DFT results

ZrTi₂N₄ [No. 63], Vac_N⁰ defect, site 4c at 0 0.46 0.25, N-rich
functional: DFT-r2SCAN
formation energy before geometry optimization: 2.31 eV
change in net magnetic moment: 0.0 Bohr magnetons

Ba3Ge2B6O16 [P-1], neutral Ba vacancy, site 1a at 0 0 0, Ba-rich
functional: DFT-r2SCAN
formation energy before geometry optimization: 11.33 eV
change in net magnetic moment: 2 Bohr magnetons

Cu₂TiTe₃ [No. 12], Vac_Cu⁰ defect, site 4i at 0.29 0 0.57, Cu-rich
functional: DFT-r2SCAN
formation energy before geometry optimization: 0.32 eV
change in net magnetic moment: 0.0 Bohr magnetons

Li2CdPb [Fm-3m], neutral Li vacancy, Li-rich
functional: DFT-r2SCAN
formation energy before geometry optimization: 1.07 eV

Ho3Pt2Ga9 [Immm], neutral Pt vacancy, Pt-rich
functional: DFT-r2SCAN
formation energy before geometry optimization: 2.60 eV
change in net magnetisation with 4f moments omitted: 0.0 Bohr magnetons

BiMg₂VO₆ [No. 63], Va_O⁰ defect, site 8e at 0.17 0 0, O-rich
functional: DFT-r2SCAN
formation energy before geometry optimization: 5.00 eV
change in net magnetic moment: 0.0 Bohr magnetons

cristobalite-type BPO4 [I-4], neutral O vacancy, O-rich
functional: DFT-r2SCAN
formation energy before geometry optimization: 5.92 eV
change in net magnetic moment: 0.0 Bohr magnetons

Nb₂Pt₃ [No. 71], Vac_Pt⁰ defect, site 4i at 0 0 0.2, Pt-rich
functional: DFT-r2SCAN
formation energy before geometry optimization: 2.62 eV
change in net magnetic moment: 0.0 Bohr magnetons

KCeSiS₄ [No. 11], Vac_S⁰ defect, site 4f at 0.5 0.0 0.23, S-rich
functional: r2SCAN+rVV10
formation energy before geometry optimization: 3.50 eV
change in net magnetic moment: 0.0 Bohr magnetons

Sr₅Bi₃ [No. 193], Vac_Sr⁰ defect, site 4d at 1/3 2/3 0, Sr-rich
functional: r2SCAN+rVV10
formation energy before geometry optimization: 2.61 eV
change in net magnetic moment: -1.8 Bohr magnetons

Sr₂RhO₄ [No. 142], Vac_Rh⁰ defect, Rh-rich
functional: DFT-r2SCAN
formation energy before geometry optimization: 5.91 eV
change in net magnetic moment: 3 Bohr magnetons

LiCuVO₄ [No. 74], Va_Cu⁰ defect, Cu-rich
functional: DFT-r2SCAN
formation energy before geometry optimization: 4.03 eV
change in net magnetic moment: 2.9 Bohr magnetons

Rh3Bi2Se2 [C2/m], neutral Bi vacancy, site 4i at 0.48 0 0.21, Bi-rich
functional: DFT-r2SCAN
formation energy before geometry optimization: 2.00 eV
change in net magnetic moment: 0.0 Bohr magnetons

stannite Cu₂ZnSiTe₄, Vac_Cu⁰ defect, Cu-rich
functional: r2SCAN+rVV10
formation energy before geometry optimization: 0.30 eV

Ca3Si2O7 [Ima2], neutral Ca vacancy, site 8c at 0.17 0.5 0.52, Ca-rich
functional: DFT-r2SCAN
formation energy before geometry optimization: 11.12 eV
change in net magnetic moment: 2 Bohr magnetons

Mn₂Al₃ [No. 213], Vac_Mn⁰ defect, Mn-rich
functional: DFT-r2SCAN
formation energy before geometry optimization: 1.22 eV
change in net magnetic moment: 3.3 Bohr magnetons